orthorhombic Fr2PdS2 (Immm, orthorhombic) was studied in r2SCAN+rVV10, where its computed lowest direct bandgap equals 1.66 eV, its computed band gap including spin-orbit coupling equals 1.18 eV and its computed smallest same-k valence-to-conduction gap with SOC equals 1.65 eV.
chalcopyrite magnesium germanium diarsenide was studied in r2SCAN meta-GGA, where its Mg-site V_zz equals 0.90 ×10²¹ V/m², its η of the EFG at Mg equals 0.00, its Mg NQCC (absolute value) equals 4.31 MHz, its highest ν_NQR(Mg) equals 1.29 MHz, its Ge-site V_zz equals 0.62 ×10²¹ V/m² and its η of the EFG at Ge equals 0.00.
tetragonal ordered Ga0.4Al0.6P (I-4m2, tetragonal) was studied in r2SCAN meta-GGA, where its mass per unit volume equals 3.049 g cm⁻³, its mean NN distance equals 2.367 Å, its unit-cell parameter a equals 3.868 Å, its c-axis length equals 27.33 Å and its average of the 4 shortest interatomic distances from the P site equals 2.368 Å.
PdAuF6 (P-1) was studied in r2SCAN meta-GGA, where its average volume per atom equals 13.7 Å3/atom.
Within r2SCAN meta-GGA, monoclinic CN3O2Y6 (C2/m, monoclinic) is found to have a C-site V_zz of -0.33 ×10²¹ V/m², a η of the EFG at C of 0.23, an O-site V_zz of 0.14 ×10²¹ V/m², a η of the EFG at O of 0.25, an O NQCC (absolute value) of 0.084 MHz and a highest ν_NQR(O) of 0.025 MHz.
triclinic C12H4P2Se2 (P-1, triclinic) was studied in DFT-LDA (remark: doubtful), where its directionally averaged hole effective mass (harmonic mean) equals 1.954 m_0.
Within r2SCAN meta-GGA, monoclinic Fe2Pd2Rh (C2/m, monoclinic) is found to have a μ_0M of 1.35 T and a degree of spin polarisation at the Fermi energy of -52 %.
I_Te in rhombohedral BiSiTe3 (R-3, rhombohedral) (in the growth that favours it most) was studied in r2SCAN+rVV10 with HSE06 band edges, where its formation energy in the +1 charge state with the Fermi level at the valence band maximum equals 0.54 eV, its formation energy in the 0 charge state with the Fermi level at the valence band maximum equals 1.64 eV and its formation energy in the -1 charge state with the Fermi level at the valence band maximum equals 2.81 eV.
monoclinic Br2S2Sn3 (C2/m, monoclinic) was studied in HSE06 hybrid DFT, where its computed lowest direct bandgap equals 1.72 eV, its computed band gap including spin-orbit coupling equals 1.31 eV and its computed smallest same-k valence-to-conduction gap with SOC equals 1.66 eV.
Within r2SCAN+D3, Reuss's bound, as under hydrostatic pressure, manganese(II) metasilicate clinopyroxene (remark: D3 may have made this false) is found to have a K_0 of 75 GPa. Experiment gives it a bulk modulus of 102 GPa (clinopyroxene P21/c).
monoclinic AsBa4BrClRh (P2/m, monoclinic) was studied in HSE06 hybrid DFT (remark: doubtful: it includes the strain energy of another functional's geometry), where its excess enthalpy over a mechanical mixture of P2/m Ba4RhAsBr2 and P2/m Ba4RhAsCl2 equals -1.413 meV atom⁻¹.
Ti4InSnC2 (P-6m2) was studied in r2SCAN meta-GGA, where its formation enthalpy equals -0.80 eV per atom.
glassy hafnium zirconium oxide (Hf0.61Zr0.39O2) was studied in r2SCAN+rVV10 (remark: a learned potential made the glass), where its mass density ρ_m equals 7.890 g cm⁻³, its Young's modulus (Y) equals 145.184 GPa, its mean cation coordination number equals 6.415, its bond length (mean) equals 2.113 Å and its energy of formation from the elements equals -3.696 eV per atom.
Within r2SCAN meta-GGA, LiPF6 (R-3) is found to have a square root of the c-axis mean-square displacement (MSD) of Li at 298 K of 0.138 Å, an rms displacement of Li perpendicular to c at 298 K of 0.140 Å, a square root of the c-axis mean-square displacement (MSD) of P at 298 K of 0.093 Å, an rms displacement of P perpendicular to c at 298 K of 0.099 Å, a square root of the c-axis mean-square displacement (MSD) of F at 298 K of 0.127 Å and an rms displacement of F perpendicular to c at 298 K of 0.130 Å.
Pd6Ag5Bi (Cmmm) was studied in r2SCAN meta-GGA, where its ratio of absorption cross-section to particle volume for a small sphere suspended in water at wavelengths of 400 to 700 nm equals 21 μm²/μm³ and its ratio of absorption cross-section to particle volume for a small sphere suspended in water at wavelengths of 700 to 1350 nm equals 4.9 μm²/μm³.
tetragonal Cs2PdSe8 (I41/acd, tetragonal) was studied in r2SCAN+rVV10, where its Se–Se nearest-neighbor distance equals 2.35 Å, its shortest Pd–Se bond length equals 2.44 Å and its shortest Cs–Se bond length equals 3.61 Å.
Within HSE06 hybrid DFT, BaMgTe2 (R-3m) is found to have an electron band mass of 0.38 m_0.
monoclinic CaLi2Te4U (P2/m, monoclinic) was studied in r2SCAN+rVV10, where its intraband plasma frequency equals 1.26 eV, its Fermi velocity v_F (rms) equals 2.87 ×10⁵ m/s, its ρλ equals 104 ×10⁻¹⁶ Ω m², its lowest free-carrier plasma energy equals 0.08 eV, its largest intraband plasma frequency equals 2.03 eV and its resistivity scaling figure of merit ρλ for the best axis equals 47.0 ×10⁻¹⁶ Ω m².
Within HSE06 hybrid DFT, a nearest-neighbor Ga_Sn–In_Sn pair in rutile tin(IV) oxide (remark: the host may rearrange around Ga_Sn–In_Sn(0)) is found to have a pairing energy (energy released on pairing) for p-type limit, E_F = E_v of 0.18 eV and a pairing energy (energy released on pairing) for neutral defects of 0.80 eV.
Within r2SCAN meta-GGA, RbNa4AuP2 (R-3m) (remark: without LO-TO splitting) is found to have a highest Γ-point phonon frequency of 311 cm^-1.
Within r2SCAN+U, rhombohedral FeNi2O6Sn (R3, rhombohedral) is found to have an average Ni Bader charge of 1.39 e, an average Fe Bader charge of 1.94 e, an average Sn Bader charge of 2.54 e and an average O Bader charge of -1.21 e.
orthorhombic GePdS (Pca21, orthorhombic) (+1.5% biaxial strain in the (010) plane, other dimensions held) was studied in DFT (PBEsol), where its median of the optical transition energies equals 2.038 eV, its strain energy equals 6.808 meV atom⁻¹ and its half-trace of the in-plane stress tensor (compression negative) equals 4.336 GPa.
Within r2SCAN+U, triclinic O14P4RaV2 (P-1, triclinic) is found to have an electron band mass of 16.00 m_0.
cubic K2NpO6Tb (Fm-3m, cubic) was studied in r2SCAN meta-GGA, where its E_CB2 − E_CB1 equals 0.80 eV, its hole effective mass equals 2.3 m_0, its hole DOS mass m_dh equals 23 m_0, its effective valence band density of states (300 K) equals 2.8e+21 cm^-3 and its energy separation ΔE to the next valence band equals 0.00 eV.
Y4N2Se2S (C2/m) (at 300 K) was studied in r2SCAN meta-GGA, where its cubic anharmonic force as a percentage of the harmonic force at classical thermal displacements equals 15, its four-phonon percentage of the total scattering rate of heat-carrying phonons equals 8 and its coherences' conductivity κ_C as a percentage of total lattice thermal conductivity equals 2.
Within r2SCAN meta-GGA, rhombohedral As3SSc8Se4 (R-3m, rhombohedral) is found to have a real permittivity ε′ at 633 nm of 3.1 and an imaginary dielectric function ε_2(633 nm) of 4.0.
Within r2SCAN meta-GGA, rhombohedral Na3O3SV (R3c, rhombohedral) is found to have a mean Bader basin volume V_Bader of Na of 9.0 Å³, a mean Bader basin volume V_Bader of V of 8.0 Å³, a mean Bader basin volume V_Bader of O of 18.4 Å³ and a mean Bader basin volume V_Bader of S of 36.8 Å³.
Within r2SCAN meta-GGA, trigonal F6SrZn2(10-10) surface (P-31m, trigonal) (outermost layer 2 F, subsurface Zn) is found to have an outward relaxation of surface F atoms relative to the slab center of 0.04 Å.
Within HSE06 hybrid DFT, trigonal HoO8RbS2 (P-3, trigonal) (remark: 4f levels left out) is found to have a computed lowest direct bandgap of 7.64 eV.
orthorhombic AsPSiSr (I212121, orthorhombic) was studied in HSE06 hybrid DFT, where its electron band mass equals 0.39 m_0.
Within HSE06 with spin–orbit coupling, monoclinic NPSr2Zn (P21/m, monoclinic) is found to have a relaxation-time-normalized electrical conductivity of the undoped crystal along its most conductive axis at 900 K of 0.00085 ×10¹⁸ per Ω m s, an undoped σ/τ along the second-best conducting axis at 900 K of 0.00019 ×10¹⁸ per Ω m s and an electrical conductivity divided by relaxation time (undoped, third-best conducting axis, 900 K) of 9.7e-05 ×10¹⁸ per Ω m s.
Sc2Co2In (Cmmm) was studied in r2SCAN meta-GGA, where its R at λ = 450 nm equals 50 %, its R at λ = 550 nm equals 50 %, its R at λ = 633 nm equals 50 % and its R at λ = 650 nm equals 51 %.